1. ScSbGa₂O₆ (R3, rhombohedral): r2SCAN meta-GGA formation energy -2.25 eV per atom
2. Ga₂TeS₂ (I4₁md, tetragonal): r²SCAN+rVV10 rms displacement along one axis at 0 K (Ga) 0.045 Å, rms displacement along one axis at 0 K (Te) 0.045 Å, rms displacement along one axis at 0 K (S) 0.051 Å
3. LaTi₂InC (P4/mmm, tetragonal): DFT (PBEsol) formation energy -0.20 eV per atom
4. Zn₆PbS₆Se (R3m, rhombohedral), in the unit cell of Zn₆HgS₆Se: r2SCAN meta-GGA mean distance to the nearest neighbour 2.344 Å, mean distance from the Pb site to its 4 nearest neighbours 2.784 Å
5. Hf2Ga3 (Fdd2): r2SCAN meta-GGA absorption of a small sphere in water (400 to 700 nm) 12 μm²/μm³, absorption of a small sphere in water (700 to 1350 nm) 5.0 μm²/μm³
6. Ti₅MoCo₄ (P4/mmm, tetragonal), +1.5% biaxial (110) strain at constant perpendicular cell length: EAM (force field) (remark: without LO-TO splitting) highest zone-center phonon 260 cm⁻¹
7. Sr₈Al₄TaNb₃O₂₄ (Pm3̄m, cubic): HSE06 hybrid DFT theoretical band gap 4.67 eV
8. tellurohauchecornite (BiNi₉TeS₈), neutral Te vacancy, μ_Te at the Te-rich limit: r2SCAN meta-GGA formation energy 1.00 eV
9. TiSiO4 (P-421m), (100) surface, 10.9 Å film: optB86b-vdW+U theoretical smallest direct gap 2.332 eV
10. KPt2S3 (R-3m), P on S's site: r²SCAN with HSE06 band edges transition level above valence band (+1/0) 0.70 eV, transition level below conduction band (+1/0) 1.42 eV, transition level above valence band (0/-1) 1.27 eV, transition level below conduction band (0/-1) 0.84 eV
11. U₂RuC₂ (I4/mmm, tetragonal): r2SCAN meta-GGA mean on site force constant (U) 236 N/m, mean on site force constant (Ru) 127 N/m, mean on site force constant (C) 139 N/m
12. CuPt-ordered GaAs₀.₅P₀.₅ (R3m, rhombohedral): r2SCAN meta-GGA largest Pockels coefficient 2.03 pm/V, largest n3r 67.6 pm/V, largest n3r over the permittivity along the field 5.47 pm/V
13. Sb2S6O21 (P-1): r²SCAN+rVV10 shifted to the HSE06 gap refractive index at long wavelengths 1.75, electronic permittivity 3.05, refractive index at 589 nm 1.77, birefringence at long wavelengths 0.031, birefringence at 589 nm 0.035, Abbe number 44
14. SrZn₂GaAl (I4mm, tetragonal): r2SCAN meta-GGA resistivity times mean free path along worst axis 13.6 ×10⁻¹⁶ Ω m²
15. Cs6ZnS4 (P63mc): r²SCAN+rVV10 shifted to the HSE06 gap theoretical onset above band gap 0.21 eV, onset of direct absorption at 10 per μm 3.31 eV, direct absorption at 589 nm 0.00 per μm, efficiency of an ideal solar cell 0.5 μm thick by direct absorption 5.9 %
16. ZnGaAsS (R3m, rhombohedral): GW (G0W0 from r²SCAN) theoretical least direct gap 2.15 eV, quasiparticle weight at valence top 0.79, quasiparticle weight at conduction bottom 0.80, theoretical band gap with spin-orbit coupling 2.05 eV, theoretical least direct gap with spin-orbit coupling 2.05 eV
17. BaCa2(CO3)2F2 (Cmcm), F on O's site, site 16h at 0.2 0.16 0.13, in the growth that favours it most: r²SCAN with HSE06 band edges formation energy with Fermi level at valence band top (charge +1) -1.06 eV, formation energy with Fermi level at valence band top (charge 0) 2.65 eV, formation energy with Fermi level at valence band top (charge -1) 6.06 eV
18. Fe3GaGe2 (P6/mmm), (10-11) surface, ending in half a plane of Fe over Ge: r2SCAN meta-GGA surface energy 1.75 J/m²
19. RhPd₃B₂ (C2/m, monoclinic): r2SCAN meta-GGA reflectance (450 nm) 46 %, reflectance (550 nm) 50 %, reflectance (633 nm) 52 %, reflectance (650 nm) 53 %
20. GaTi₃N₂ (0001) (P6₃/mmc, hexagonal), outermost layer Ti, subsurface N: r2SCAN meta-GGA work function 4.81 eV
21. Ir₆Ga₃Sn₂B₂ (P6̄2m, hexagonal): r2SCAN meta-GGA nearest neighbours (Ir–B) 2.18 Å, nearest neighbours (Ir–Ga) 2.56 Å, nearest neighbours (Ir–Sn) 2.76 Å
22. V₃W₃Al₂ (R32, rhombohedral): r2SCAN meta-GGA reflectance (450 nm) 57 %, reflectance (550 nm) 58 %, reflectance (633 nm) 59 %, reflectance (650 nm) 60 %
23. NiSO₃·6H₂O (R3, rhombohedral): r²SCAN+U+rVV10 other spins edge below the valence band top 0.01 eV, other spins edge above the conduction band bottom 0.91 eV
24. ScBC (Immm, orthorhombic): r2SCAN meta-GGA states at the Fermi level per eV per atom of its element (Sc 3d) 0.21, states at the Fermi level per eV per atom of its element (B 2p) 0.035, states at the Fermi level per eV per atom of its element (C 2p) 0.054
25. GdCu2Sn2 (P4/nmm): r2SCAN meta-GGA mean Bader basin volume (Gd) 19.7 Å³, mean Bader basin volume (Cu) 16.7 Å³, mean Bader basin volume (Sn) 24.5 Å³
26. PbSnTe2 (P4/mmm), interstitial Cd: a hydrogen-like model (on r²SCAN+rVV10's band mass) (remark: a hydrogen-like estimate) defect's deepest level, from the nearer band edge 0.00 eV
27. YAg₃Te₃ (R3̄, rhombohedral), free carriers (electrons): r²SCAN + spin-orbit coupling (remark: The undoped crystal's own electrons and holes change the coefficient by 10 μV/K or more up to 10¹⁸ per cm³ at 900 K, and the second set's often at heavier doping and lower temperature too. Those values hang on the gap, and on giving electrons and holes the same relaxation time. r2SCAN usually makes a gap too narrow. HSE06 gives these bands a gap of 1.48 eV) highest power factor over relaxation time (300 K) 17 ×10¹⁰ W/(m K² s), highest power factor over relaxation time (600 K) 32 ×10¹⁰ W/(m K² s), highest power factor over relaxation time (900 K) 38 ×10¹⁰ W/(m K² s)
28. KGeON (Pca2₁, orthorhombic): AFQMC on cohesion (with the RPA's size correction) cohesive energy by AFQMC 4.312 eV per atom, share of the cohesive energy that comes from correlation 45 %
29. Ba19In9N9 (C2/m), (100) surface, ending in 2 Ba over N and, on the other side, ending in Ba over In: r²SCAN+rVV10 mean surface energy 0.57 J/m², mean tensile surface stress averaged over directions 0.4 N/m
30. NaInCl₄ (010) (Pbcn, orthorhombic): r²SCAN+rVV10 surface energy 0.34 J/m²
31. TiMo₂ (Cmmm, orthorhombic): EAM (force field) lowest optical phonon at the zone centre (negative if imaginary) 127.3 cm⁻¹
32. CrMn2Ga (Fm-3m), -1.2% biaxial strain in the (001) plane: DFT (PBEsol) (remark: doubtful) theoretical band gap 0.00 eV